DFT results

Compound, Symmetry, System, Theory, Mean E_surf [J m-2], Tensile surface stress averaged over both faces and all in-plane directions [N/m]
Ca2RhCuGa, Imm2, "(011) surface, ending in Ga over Rh and, on the other side, ending in Cu over Ca", r2SCAN, 0.96, 0.5